Simulation summary

Na6Cs3SbAs2O12 (I222)
functional: PBEsol
cell volume: 828.3 Å³
number of atoms in the cell: 48

GaPt2Ca2 (C2/m)
functional: HSE06
unit cell volume (Z = 2): 213.6 Å³
volume per atom: 21.36 Å³